DFT results

Ag2Cl8NpPb in P-1, no. 2, Np-237 Moessbauer spectrometry by r2SCAN → isomeric shift of Np referred to NpAl2 -3 mm/s
GeO6RuTl in P312, no. 149 by r2SCAN → net spin moment 0.00 μB per atom
palladium ditelluride (PdTe2) in P-3m1, no. 164, +2% uniaxial strain along [11-20], other dimensions held by PBEsol → wavenumber of the lowest-lying optical phonon at the Brillouin zone centre (negative if imaginary) 75.32 cm^-1
C4H8N10O2 in P-1, no. 2 by r²SCAN+rVV10 → shear modulus G 14.5 GPa, Young's modulus of elasticity 37.4 GPa, Poisson's ratio (μ) 0.29, crystallographic density Dx 1.77 g/cm^3, bulk modulus −V(∂P/∂V) 20.8 GPa, Ranganathan–Ostoja-Starzewski anisotropy index 9.1
Nb2RhTa in Ama2, no. 40 by r2SCAN → unscreened Drude plasma energy 3.75 eV, lowest plasmon energy 10.47 eV, quasi-static Q_LSPR (−ε1/ε2) at 633 nm 0.14, solar absorptance of an opaque sample 33 %, luminous transmittance T_lum for a 10 nm thin film 10 %, hyperbolic bandwidth 0.00 eV
K2LiO4V in C2/m, no. 12, p-type carriers by r²SCAN + SOC (remark: The holes are so heavy that they may hop rather than move in bands, which the calculation assumes) → S at carrier concentration 1e+18 cm⁻³ and T = 300 K 758 uV/K, S at carrier concentration 1e+19 cm⁻³ and T = 300 K 559 uV/K, S at carrier concentration 1e+20 cm⁻³ and T = 300 K 362 uV/K, S at carrier concentration 1e+21 cm⁻³ and T = 300 K 173 uV/K
As2BaPt in P2/m, no. 10 by HSE06 → calculated band gap 0.00 eV
Al2Mg2N4Sr in Cm, no. 8 by r2SCAN → static relative permittivity 13.8
rhombohedral alite (tricalcium silicate), -2.4% biaxial strain in the (10-10) plane by PET-OMAD-S+D3(BJ) (machine-learned potential) → wavenumber of the lowest-lying optical phonon at the Brillouin zone centre (negative if imaginary) 33.49 cm^-1
BrK6O5Sb in F-43m, no. 216 by r²SCAN+rVV10 shifted to the HSE06 gap → direct absorption coefficient at 589 nm 0.00 per μm, ideal PCE at 0.5 μm absorber thickness (direct transitions only) 9.7 %
Br6NiRbRh in P312, no. 149 by r²SCAN+U+rVV10 → energy above the hull (EAH) 52 meV/atom, crystallographic density Dx 4.31 g/cm^3
Co2GeHf in Fm-3m, no. 225 by r2SCAN → Co spin moment magnitude (with SOC) 1.19 Bohr magnetons, total spin magnetization with SOC 2.00 μB per formula unit